First-principles data

When monoclinic Cs2Pd(NO3)4 in P21/c, monoclinic is calculated with r²SCAN, the E_f is -0.73 eV atom⁻¹.